DFT results

* intermetallic Mg3PdAg2 (P4/mmm): r2SCAN meta-GGA cell volume V 103.6 Å³, number of atoms in the cell 6
* Ga5P2AsSb2 (I-4m2): GGA-PBEsol unit-cell volume 475.5 Å³, number of atoms in the cell 20
* yttrium tantalate (I41md): SevenNet-0 (machine-learned potential) unit cell volume (Z = 4) 325.6 Å³
* cubic perovskite rubidium calcium fluoride: r2SCAN+D4 volume of the conventional unit cell 87.65 Å³, number of atoms in the cell 5